First-principles data

formula	space group	theory	specific heat capacity at 300 K [J g⁻¹ K⁻¹]
rhombohedral NbTa₃Li₄O₁₂	R3, rhombohedral	r2SCAN	0.451
orthorhombic Mn₃B₂O₆	Pnnm, orthorhombic	r2SCAN+U	0.670
ilmenite-type MnNiO₃	-	r2SCAN+U	0.562
trigonal BaGe₄O₉	P321, trigonal	r2SCAN	0.441